Simulation summary

Compound	Symmetry	Case	Functional	Result
tetragonal CaAgRuF6	No. 102	99Ru Mössbauer spectroscopy	r²SCAN	ruthenium isomer shift referenced to metallic ruthenium -0.78 mm/s; Ru quadrupole coupling constant -1.41 mm/s; zz component of the Ru electric-field-gradient tensor in its principal axis system -18.3 ×10²¹ V/m²; (Vxx − Vyy)/Vzz at the Ru site 0.06
orthorhombic ZrTi2Ru	No. 71	99Ru Mössbauer spectroscopy	r²SCAN	ruthenium isomer shift referenced to metallic ruthenium 0.13 mm/s; Ru quadrupole coupling constant 0.16 mm/s; zz component of the Ru electric-field-gradient tensor in its principal axis system 2.09 ×10²¹ V/m²; (Vxx − Vyy)/Vzz at the Ru site 0.30
tetragonal Hf2RuZn	No. 123	99Ru Mössbauer spectroscopy	r²SCAN	ruthenium isomer shift referenced to metallic ruthenium 0.08 mm/s; Ru quadrupole coupling constant 0.13 mm/s; zz component of the Ru electric-field-gradient tensor in its principal axis system 1.70 ×10²¹ V/m²; (Vxx − Vyy)/Vzz at the Ru site 0.00
orthorhombic DyRuSi	No. 62	99Ru Mössbauer spectroscopy	r²SCAN	ruthenium isomer shift referenced to metallic ruthenium -0.23 mm/s; Ru quadrupole coupling constant 0.56 mm/s; zz component of the Ru electric-field-gradient tensor in its principal axis system 7.19 ×10²¹ V/m²; (Vxx − Vyy)/Vzz at the Ru site 0.15
orthorhombic PdRuO4	No. 65	99Ru Mössbauer spectroscopy	r²SCAN	ruthenium isomer shift referenced to metallic ruthenium -0.16 mm/s; Ru quadrupole coupling constant 0.64 mm/s; zz component of the Ru electric-field-gradient tensor in its principal axis system 8.27 ×10²¹ V/m²; (Vxx − Vyy)/Vzz at the Ru site 0.41
cubic Ru2InSn	No. 225	99Ru Mössbauer spectroscopy	r²SCAN	ruthenium isomer shift referenced to metallic ruthenium -0.79 mm/s; Ru quadrupole coupling constant 0.00 mm/s
LaRuH5	P21/m	99Ru Mössbauer spectrum	r²SCAN	ruthenium isomer shift referenced to metallic ruthenium -0.34 mm/s; Ru quadrupole coupling constant -0.69 mm/s; zz component of the Ru electric-field-gradient tensor in its principal axis system -8.86 ×10²¹ V/m²; (Vxx − Vyy)/Vzz at the Ru site 0.37
tetragonal Hf5RuRh4	No. 123	99Ru Mössbauer spectroscopy	r²SCAN	ruthenium isomer shift referenced to metallic ruthenium -0.07 mm/s; Ru quadrupole coupling constant 0.11 mm/s; zz component of the Ru electric-field-gradient tensor in its principal axis system 1.38 ×10²¹ V/m²; (Vxx − Vyy)/Vzz at the Ru site 0.00
RuIr3Cu2B3	Amm2	99Ru Mössbauer spectrum	r²SCAN	ruthenium isomer shift referenced to metallic ruthenium -0.30 mm/s; Ru quadrupole coupling constant -0.22 mm/s; zz component of the Ru electric-field-gradient tensor in its principal axis system -2.90 ×10²¹ V/m²; (Vxx − Vyy)/Vzz at the Ru site 0.72